Computed values

## chalcanthite (CuSO4·5H2O)
revPBE results
remark: it relaxed far from the starting structure
unit cell volume (Z = 2): 480.5 Å³

## Pt2Mo-type MoNi2 (space group Immm)
GAM results
conventional cell volume (Z = 2): 74.07 Å³

## HfMoS2Te2 (space group P-6m2, no. 187)
DFT-LDA results
unit cell volume (Z = 1): 125.5 Å³

## Ni3Fe (space group C2/m, no. 12)
revPBE results
unit cell volume (Z = 2): 91.07 Å³

## HfTiAl6 (space group P4/mmm, no. 123)
r2SCAN meta-GGA results
unit cell volume: 130.8 Å³
number of formula units Z: 1
volume per atom: 16.35 Å³

## Al4HfGeSi2O14 (space group Cm, no. 8)
DFT (PBEsol) results
unit-cell volume: 476.8 Å³
number of atoms in the cell: 44
volume per atom: 10.84 Å³

## ZrInSe (space group P4/nmm)
HSE06 hybrid DFT results
volume of the conventional unit cell (Z = 2): 129.6 Å³

## SrAcTcN4 (space group P21/m)
r2SCAN meta-GGA results
conventional cell volume (Z = 2): 253.1 Å³

## Au4Pt3 (space group Imm2)
DFT (PBEsol) results
conventional cell volume (14 atoms): 225.3 Å³
volume per atom: 16.09 Å³

## hexagonal WSi2 (space group P6222)
DFT-LDA results
unit cell volume (9 atoms): 118.0 Å³

## ordered MgSe0.8Te0.2 (space group I-4m2, no. 119)
HSE06 hybrid DFT results
unit cell volume (20 atoms): 554.7 Å³

## WPt7 (space group Fm-3m, no. 225)
DFT (PBEsol) results
unit-cell volume: 481.7 Å³
number of atoms in the cell: 32